## Ca3MgNp2N6 (C2/m)
r²SCAN results
effective valence band density of states (300 K): 2.5e+20 per cm³
ΔE to next VB (same spin): 0.04 eV
splitting between the highest spin-up and highest spin-down valence states: 0.79 eV

## K3LiPu2S6 (C2/m)
r²SCAN+rVV10 results
effective valence band density of states (300 K): 7.1e+19 per cm³
ΔE to next VB (same spin): 0.02 eV
splitting between the highest spin-up and highest spin-down valence states: 0.81 eV

## LiInCr4S8 (F-43m)
r²SCAN results
effective valence band density of states (300 K): 9.2e+20 per cm³
ΔE to next VB (same spin): 0.00 eV
splitting between the highest spin-up and highest spin-down valence states: 0.28 eV

## monoclinic RuLi4SiO6 (C2)
r²SCAN results
effective valence band density of states (300 K): 1.8e+20 per cm³
ΔE to next VB (same spin): 2.30 eV
splitting between the highest spin-up and highest spin-down valence states: 0.65 eV

## Cs4USe4 (I-42m)
r²SCAN+rVV10 results
effective valence band density of states (300 K): 1.6e+21 per cm³
ΔE to next VB (same spin): 0.00 eV
splitting between the highest spin-up and highest spin-down valence states: 0.68 eV

## monoclinic MoLiKCl6 (Cc)
r²SCAN+U+rVV10 results
effective valence band density of states (300 K): 2e+20 per cm³
ΔE to next VB (same spin): 0.00 eV
splitting between the highest spin-up and highest spin-down valence states: 0.72 eV

## monoclinic C8H16Br2CuN8O2 (P21/c)
r²SCAN+rVV10 results
effective valence band density of states (300 K): 1.5e+20 per cm³
ΔE to next VB (same spin): 0.00 eV
splitting between the highest spin-up and highest spin-down valence states: 0.33 eV

## monoclinic GdLiP4O12 (C2/c)
r²SCAN results
effective valence band density of states (300 K): 9.4e+20 per cm³
ΔE to next VB (same spin): 0.00 eV
splitting between the highest spin-up and highest spin-down valence states: 0.04 eV

## LuMnO3 (Pnma)
r²SCAN+U results
effective valence band density of states (300 K): 1.1e+20 per cm³
ΔE to next VB (same spin): 0.59 eV
splitting between the highest spin-up and highest spin-down valence states: 1.75 eV

## monoclinic UTl2KCl8 (P2/m)
r²SCAN+rVV10 results
effective valence band density of states (300 K): 4.6e+20 per cm³
ΔE to next VB (same spin): 0.17 eV
splitting between the highest spin-up and highest spin-down valence states: 0.03 eV

## tetragonal CrK2CsO4 (I-42m)
r²SCAN+U results
effective valence band density of states (300 K): 6.1e+20 per cm³
ΔE to next VB (same spin): 2.32 eV
splitting between the highest spin-up and highest spin-down valence states: 2.39 eV

## Mn2(PO4)(P2O7) (P-1)
r²SCAN+U results
effective valence band density of states (300 K): 4.3e+20 per cm³
ΔE to next VB (same spin): 0.01 eV
splitting between the highest spin-up and highest spin-down valence states: 0.66 eV

## TlMnCrCl6 (P312)
r²SCAN+U+rVV10 results
effective valence band density of states (300 K): 4.8e+19 per cm³
ΔE to next VB (same spin): 0.36 eV
splitting between the highest spin-up and highest spin-down valence states: 0.50 eV

## CuNiFe2Cr8S16 (R3m)
r²SCAN results
effective valence band density of states (300 K): 4.8e+20 per cm³
ΔE to next VB (same spin): 0.01 eV
splitting between the highest spin-up and highest spin-down valence states: 0.12 eV

## TlAgUS3 (Cmcm)
r²SCAN+rVV10 results
effective valence band density of states (300 K): 7.2e+19 per cm³
ΔE to next VB (same spin): 0.00 eV
splitting between the highest spin-up and highest spin-down valence states: 0.88 eV

## monoclinic Cr2CoBaO8 (C2/m)
r²SCAN+U results
effective valence band density of states (300 K): 7.6e+19 per cm³
ΔE to next VB (same spin): 0.22 eV
splitting between the highest spin-up and highest spin-down valence states: 0.65 eV

## Gd2O3 (Ia-3)
r²SCAN results
effective valence band density of states (300 K): 2e+20 per cm³
ΔE to next VB (same spin): 0.00 eV
splitting between the highest spin-up and highest spin-down valence states: 0.05 eV

## monoclinic PuB4O8 (C2/c)
r²SCAN results
effective valence band density of states (300 K): 6.6e+20 per cm³
ΔE to next VB (same spin): 0.02 eV
splitting between the highest spin-up and highest spin-down valence states: 0.29 eV

## monoclinic ScEuGe2O7 (C2)
r²SCAN results
effective valence band density of states (300 K): 4.8e+20 per cm³
ΔE to next VB (same spin): 0.07 eV
splitting between the highest spin-up and highest spin-down valence states: 0.45 eV

## Cs2Cu3SnF12 (R-3m)
r²SCAN results
effective valence band density of states (300 K): 2e+20 per cm³
ΔE to next VB (same spin): 0.12 eV
splitting between the highest spin-up and highest spin-down valence states: 0.08 eV

## K2PuCl6 (P-1)
r²SCAN+rVV10 results
effective valence band density of states (300 K): 3.6e+20 per cm³
ΔE to next VB (same spin): 0.19 eV
splitting between the highest spin-up and highest spin-down valence states: 0.83 eV

## monoclinic NiPbK2O4 (C2)
r²SCAN+U results
effective valence band density of states (300 K): 1.2e+20 per cm³
ΔE to next VB (same spin): 0.29 eV
splitting between the highest spin-up and highest spin-down valence states: 0.02 eV

## monoclinic BiEuO2I (P21/m)
r²SCAN results
effective valence band density of states (300 K): 2.4e+21 per cm³
ΔE to next VB (same spin): 0.00 eV

## triclinic CaFeVP4O14 (P1)
r²SCAN+U results
effective valence band density of states (300 K): 5.9e+20 per cm³
ΔE to next VB (same spin): 0.14 eV
splitting between the highest spin-up and highest spin-down valence states: 1.62 eV